Computed values

Sr$_{2}$NiRh$_{2}$ (space group Cmce, no. 64) by r2SCAN → bulk elastic modulus 69 GPa
BaCuGe$_{3}$ (space group I4mm, no. 107) by SevenNet-0 (machine-learned potential) → bulk elastic modulus 51 GPa